{"formula": "amorphous 66.7SnO2–27.5ZnO–5.8In2O3 (mol%)", "xc": "r2SCAN+rVV10", "remark": "a learned potential made the glass; this method failed its lab check; its conductivities tend to be low", "thermal conductivity (Allen-Feldman, 300 K) [W/mK]": 0.815, "thermal diffusivity α at room temperature [mm²/s]": 0.322}